* Ac2PrNa3Te6 [C2/m]: r²SCAN+rVV10 E_form -1.6 eV per atom
* TiBa3O5 [I4/mcm], (112) facet: r2SCAN surface formation energy 0.8 J/m2
* NaLiY2F8 [Cmcm]: r2SCAN average electron effective mass 0.67 mₑ
* ZnTiW(PO4)3 [R3c]: r²SCAN+U shifted to the HSE06 gap long-wavelength index of refraction 2.22, high-frequency dielectric constant ε_∞ 4.91, n(589 nm) 1.80, Δn (long-wavelength limit) 0.485, birefringence Δn at 589 nm 0.216, absorption threshold for vertical transitions at α = 1 μm⁻¹ 0.58 eV
* AlNi3Y2Si4 [P-4m2]: r2SCAN ε_2 at 3 eV excluding the intraband (Drude) term 14, ε_2 at 5 eV excluding the intraband (Drude) term 9.0
* Bi2Ba3S7 [C2/m]: r²SCAN+rVV10 modulus of elasticity in shear 20.2 GPa, E 51.1 GPa, negative ratio of transverse to axial strain 0.26, ρ_calc 5.05 g/cm³, bulk modulus under hydrostatic loading 36.0 GPa, A_U 0.35
* glassy Co86Nb14: r2SCAN (remark: a learned potential made the glass; some cells are partly ordered) density d 8.91 g/cm³
* LaPt4P6 [C2/c]: r2SCAN Fermi-level DOS including spin-orbit effects 0.31 per eV per atom, E_coh with spin-orbit coupling 5.01 eV per atom